Task: estimate the r2SCAN+U+rVV10 result for Co(H3PO4)2(H2PO4)2 (P-1).
Answer: field gradient Vzz (Co) 8.91 ×10²¹ V/m², field gradient's asymmetry (Co) 0.99, quadrupole coupling size (Co) 90.5 MHz and highest NQR line (Co) 17.4 MHz

Task: estimate the r2SCAN+rVV10 result for Cd4 K1 Sb3 (R-3m).
Answer: field gradient Vzz (K) -0.43 ×10²¹ V/m², field gradient's asymmetry (K) 0.00, quadrupole coupling size (K) 0.622 MHz and highest NQR line (K) 0.311 MHz

Task: estimate the r2SCAN meta-GGA result for Cr1 Fe2 Pt8 (C2/m).
Answer: field gradient Vzz (Cr) 1.00 ×10²¹ V/m², field gradient's asymmetry (Cr) 0.25, quadrupole coupling size (Cr) 3.64 MHz, highest NQR line (Cr) 1.84 MHz, field gradient Vzz (Fe) -1.29 ×10²¹ V/m² and field gradient's asymmetry (Fe) 0.61

Q: What does r2SCAN+rVV10 give for tachyhydrite (CaMg2Cl6·12H2O)?
A: The field gradient Vzz (Ca) is -0.24 ×10²¹ V/m², the field gradient's asymmetry (Ca) is 0.00, the quadrupole coupling size (Ca) is 0.237 MHz, the highest NQR line (Ca) is 0.051 MHz, the field gradient Vzz (Mg) is -0.102 ×10²¹ V/m² and the field gradient's asymmetry (Mg) is 0.00.

Task: estimate the r2SCAN meta-GGA result for K2 O12 Rh1 Te3 (R-3m).
Answer: field gradient Vzz (Te) -19.9 ×10²¹ V/m² and field gradient's asymmetry (Te) 0.10

Q: What does r2SCAN+rVV10 give for C22H8I2O2 (P2_1/c)?
A: The field gradient Vzz (O) is -17.2 ×10²¹ V/m², the field gradient's asymmetry (O) is 0.12, the quadrupole coupling size (O) is 10.7 MHz, the highest NQR line (O) is 3.19 MHz, the field gradient Vzz (I) is 112 ×10²¹ V/m² and the field gradient's asymmetry (I) is 0.13.

Q: What does r2SCAN meta-GGA give for Bi2 Br1 Nd1 O4 (P4/mmm)?
A: The field gradient Vzz (Bi) is -19.8 ×10²¹ V/m², the field gradient's asymmetry (Bi) is 0.00, the quadrupole coupling size (Bi) is 202 MHz, the highest NQR line (Bi) is 33.7 MHz, the field gradient Vzz (O) is 7.46 ×10²¹ V/m² and the field gradient's asymmetry (O) is 0.87.

Q: What does r2SCAN+rVV10 give for Ag1 Bi1 (P6_3/mmc)?
A: The field gradient Vzz (Ag) is -2.90 ×10²¹ V/m², the field gradient's asymmetry (Ag) is 0.00, the field gradient Vzz (Bi) is 13.8 ×10²¹ V/m², the field gradient's asymmetry (Bi) is 0.00, the quadrupole coupling size (Bi) is 141 MHz and the highest NQR line (Bi) is 23.4 MHz.

Task: estimate the r2SCAN meta-GGA result for Ni1 Rh4 Sn3 Sr2 (P-4m2).
Answer: field gradient Vzz (Sr) 0.70 ×10²¹ V/m², field gradient's asymmetry (Sr) 0.94, quadrupole coupling size (Sr) 5.14 MHz, highest NQR line (Sr) 0.792 MHz, field gradient Vzz (Ni) 1.07 ×10²¹ V/m² and field gradient's asymmetry (Ni) 0.00

Task: estimate the r2SCAN+rVV10 result for Br1 Sb3 Sr5 (P6_3/mcm).
Answer: field gradient Vzz (Sb) -8.13 ×10²¹ V/m², field gradient's asymmetry (Sb) 0.07, quadrupole coupling size (Sb) 107 MHz, highest NQR line (Sb) 32.0 MHz, field gradient Vzz (Br) 1.75 ×10²¹ V/m² and field gradient's asymmetry (Br) 0.00

Task: estimate the r2SCAN meta-GGA result for Ca4 N8 Nb3 Zr1 (R-3m).
Answer: field gradient Vzz (Zr) 1.07 ×10²¹ V/m², field gradient's asymmetry (Zr) 0.00, quadrupole coupling size (Zr) 4.57 MHz, highest NQR line (Zr) 1.37 MHz, field gradient Vzz (Nb) 2.24 ×10²¹ V/m² and field gradient's asymmetry (Nb) 0.66

Q: What does r2SCAN meta-GGA give for Ac1 Nb1 O4 (I4_1/a)?
A: The field gradient Vzz (O) is 1.30 ×10²¹ V/m², the field gradient's asymmetry (O) is 0.43, the quadrupole coupling size (O) is 0.804 MHz and the highest NQR line (O) is 0.233 MHz.

Task: estimate the r2SCAN+rVV10 result for Sb1 Si2 Te3 Y6 (C2/m).
Answer: field gradient Vzz (Si) 0.33 ×10²¹ V/m², field gradient's asymmetry (Si) 0.70, field gradient Vzz (Sb) 1.49 ×10²¹ V/m², field gradient's asymmetry (Sb) 0.86, quadrupole coupling size (Sb) 19.5 MHz and highest NQR line (Sb) 5.29 MHz

Task: estimate the r2SCAN+rVV10 result for Ag2 Cu1 S1 Se3 Sn1 (Cm).
Answer: field gradient Vzz (Ag) -4.93 ×10²¹ V/m², field gradient's asymmetry (Ag) 0.63, field gradient Vzz (Cu) 1.47 ×10²¹ V/m², field gradient's asymmetry (Cu) 0.78, quadrupole coupling size (Cu) 7.80 MHz and highest NQR line (Cu) 4.27 MHz

Task: estimate the r2SCAN meta-GGA result for Mg2 Pd5 Si2 Sn1 (P4/mbm).
Answer: field gradient Vzz (Si) -1.91 ×10²¹ V/m² and field gradient's asymmetry (Si) 0.00

Task: estimate the r2SCAN meta-GGA result for CaScPt2 (P4/mmm).
Answer: field gradient Vzz (Ca) -1.52 ×10²¹ V/m², field gradient's asymmetry (Ca) 0.00, quadrupole coupling size (Ca) 1.49 MHz, highest NQR line (Ca) 0.320 MHz, field gradient Vzz (Sc) 0.91 ×10²¹ V/m² and field gradient's asymmetry (Sc) 0.00

Q: What does r2SCAN meta-GGA give for CuHg2InS4 (Pmn21)?
A: The field gradient Vzz (Cu) is 0.68 ×10²¹ V/m², the field gradient's asymmetry (Cu) is 0.53, the quadrupole coupling size (Cu) is 3.61 MHz, the highest NQR line (Cu) is 1.89 MHz, the field gradient Vzz (In) is 2.00 ×10²¹ V/m² and the field gradient's asymmetry (In) is 0.36.

Task: estimate the r2SCAN+rVV10 result for K2 Pa1 Se6 Sm2 (C2/m).
Answer: field gradient Vzz (K) -1.12 ×10²¹ V/m², field gradient's asymmetry (K) 0.10, quadrupole coupling size (K) 1.64 MHz and highest NQR line (K) 0.821 MHz

Task: estimate the r2SCAN meta-GGA result for Rh2SiBi (Pmc21).
Answer: field gradient Vzz (Si) 5.85 ×10²¹ V/m², field gradient's asymmetry (Si) 0.37, field gradient Vzz (Bi) 22.8 ×10²¹ V/m², field gradient's asymmetry (Bi) 0.66, quadrupole coupling size (Bi) 232 MHz and highest NQR line (Bi) 37.3 MHz

Task: estimate the r2SCAN meta-GGA result for Mg1 Rh2 Zr2 (Immm).
Answer: field gradient Vzz (Mg) 2.89 ×10²¹ V/m², field gradient's asymmetry (Mg) 0.67, quadrupole coupling size (Mg) 13.9 MHz, highest NQR line (Mg) 3.88 MHz, field gradient Vzz (Zr) -0.51 ×10²¹ V/m² and field gradient's asymmetry (Zr) 0.52

Task: estimate the r2SCAN meta-GGA result for Ag1 Mn1 Se2 (P-3m1).
Answer: field gradient Vzz (Ag) -0.94 ×10²¹ V/m², field gradient's asymmetry (Ag) 0.08, field gradient Vzz (Mn) 0.55 ×10²¹ V/m², field gradient's asymmetry (Mn) 0.12, quadrupole coupling size (Mn) 4.40 MHz and highest NQR line (Mn) 1.32 MHz

Task: estimate the r2SCAN meta-GGA result for C1 In2 Ti2 (R-3m).
Answer: field gradient Vzz (Ti) 2.48 ×10²¹ V/m², field gradient's asymmetry (Ti) 0.00, quadrupole coupling size (Ti) 14.8 MHz, highest NQR line (Ti) 3.17 MHz, field gradient Vzz (In) -19.8 ×10²¹ V/m² and field gradient's asymmetry (In) 0.00

Task: estimate the r2SCAN meta-GGA result for F6 K2 Rb1 Tl1 (P2_1/c).
Answer: field gradient Vzz (Rb) -5.08 ×10²¹ V/m², field gradient's asymmetry (Rb) 0.11, quadrupole coupling size (Rb) 16.4 MHz, highest NQR line (Rb) 8.22 MHz, field gradient Vzz (K) 1.70 ×10²¹ V/m² and field gradient's asymmetry (K) 0.99

Q: What does r2SCAN+rVV10 give for C14H11NO (P21)?
A: The field gradient Vzz (O) is 13.9 ×10²¹ V/m², the field gradient's asymmetry (O) is 0.42, the quadrupole coupling size (O) is 8.63 MHz, the highest NQR line (O) is 2.51 MHz, the field gradient Vzz (N) is -4.14 ×10²¹ V/m² and the field gradient's asymmetry (N) is 0.67.